Calculated properties

Task: estimate the PBE0-1/3 result for Ba₂InRh₃O₈ [#160].
Answer: average volume per atom 15 Å^3/atom

Task: estimate the r2SCAN result for W3Mo [P4/mmm].
Answer: nearest-neighbour bond length d(W–Mo) 2.74 Å and shortest W–W bond length 2.74 Å

Task: estimate the HSE06 result for the InAl₂P₂As(101̄0) surface [#186] (3.5 Å film).
Answer: ⟨dNN⟩ 2.348 Å, extent of the slab's atomic coordinates along the surface normal 3.056 Å and shortest interatomic distance d_min 2.289 Å

Task: estimate the r2SCAN+rVV10 result for the α-Ga(001)/cubic Ca(111) interface.
Answer: W_sep 1.80 J/m², shortest distance across the interface 2.80 Å and junction contact potential 1.16 eV

Q: What does r2SCAN give for Y₃Sc₇ [#12]?
A: The number of interstitial electrons per formula unit is 0.25.

Task: estimate the r2SCAN result for LaGeBO₅ [#144].
Answer: lanthanum phonon band centre 130 cm-1, germanium phonon band centre 306 cm-1, boron phonon band centre 818 cm-1 and oxygen phonon band centre 491 cm-1

Task: estimate the PET-OMat-S (machine-learned potential) result for WSn₂S₆ [#148] (remark: doubtful: it includes the strain energy of another functional's geometry).
Answer: ΔHf -0.4 eV atom⁻¹

Q: What does sX-LDA give for In₄As₂PSb [#82] (+1% biaxial strain in the (001) plane)?
A: The average volume per atom is 29 Å^3/atom.

Task: estimate the HSE06 result for La₃YIn₂Se₃S₃ [#8].
Answer: ΔHf -1.7 eV atom⁻¹

Task: estimate the r2SCAN result for Zr₅AuBi₃ [#193].
Answer: imaginary part of the dielectric constant due to interband transitions at 0.5 eV 65, imaginary part of the dielectric constant due to interband transitions at 0.75 eV 44, imaginary part of the dielectric constant due to interband transitions at 1 eV 37, imaginary part of the dielectric constant due to interband transitions at 1.25 eV 28, imaginary part of the dielectric constant due to interband transitions at 1.5 eV 22 and imaginary part of the dielectric constant due to interband transitions at 2 eV 17

Q: What does r2SCAN+rVV10 give for MoO(P₂O₇) [#12]?
A: The B/G ratio is 1.47, the vl is 5.84 km/s, the transverse sound velocity is 3.49 km/s, the mean sound velocity vm is 3.86 km/s, the Debye temperature (ΘD) is 503 K and the minimal lattice thermal conductivity (k_min) is 1.4 W/m-K.

Q: What does r2SCAN give for ScCr₄Al₈ [#139]?
A: The magnitude of e²qQ/h at the Cr site is 12.2 MHz and the position of the highest-frequency peak in the chromium NQR spectrum is 6.12 MHz.

Q: What does r2SCAN give for AgCu(SeO₄)₂ [#2]?
A: The bulk modulus K is 48 GPa.

Task: estimate the r2SCAN+rVV10 result for the monoclinic TaSb₂(001)/orthorhombic BaB₂Se₆(001) interface (remark: this method failed a lab check: work of separation).
Answer: W_sep 1.81 J/m²

Task: estimate the r2SCAN result for Na₂HoMoO₄(PO₄) [#73].
Answer: hole effective mass along the b axis 9.7 m_e, hole effective mass along [100] 13 m_e and mh* (∥ c) 21 m_e

Q: What does r2SCAN give for Mg₂InVN₄ [#31]?
A: The 44 component of the elastic stiffness tensor in Voigt notation is 63.1 GPa, the 55 component of the elastic stiffness tensor in Voigt notation is 66.9 GPa and the 66 component of the elastic stiffness tensor in Voigt notation is 59.8 GPa.

Q: What does HSE06 give for the Mg₅TiIr₆(001) surface [#71] (19.5 Å film)?
A: The work function is 4.1 eV.

Q: What does r2SCAN give for Nb3Pd2 [I4/mmm]?
A: The real part of the dielectric function at 633 nm is -9.6 and the absorptive part ε2 of the complex permittivity for 633 nm light is 26.

Task: estimate the r2SCAN result for FeRh₅Zn₂ [#139].
Answer: logarithmic volume derivative of the magnetic moment 0.62 and bulk modulus of elasticity 215 GPa

Q: What does r2SCAN give for Sc₄Pt₃Zn [#123] (+0.8% biaxial strain in the (001) plane)?
A: The average volume per atom is 18 Å^3/atom.

Task: estimate the r2SCAN result for CeCoOs [#74].
Answer: 400–700 nm absorption cross section per volume of a sphere in water in the small-particle limit 9.9 μm²/μm³ and 700–1350 nm absorption cross section per volume of a sphere in water in the small-particle limit 3.2 μm²/μm³

Task: estimate the r2SCAN result for BaRu₆O₁₂ [#85] (at 600 K).
Answer: frequency below which phonons contribute 50% of κL in 100 nm grains 66 cm-1 and frequency below which phonons contribute 90% of κL in 100 nm grains 233 cm-1

Task: estimate the r2SCAN shifted to the HSE06 gap result for Ra₂InO₃F [#129].
Answer: RI at 589 nm (polarization ⊥ c) 1.94 and n (E ∥ c, λ = 589 nm) 1.93

Q: What does r2SCAN+rVV10 give for BaSrMgAs2 [Cmc21] (at 600 K)?
A: The lattice thermal conductivity along the a axis is 1.6 W/m-K, the b-axis lattice thermal conductivity is 0.94 W/m-K and the lattice thermal conductivity κl in the c direction is 1.3 W/m-K.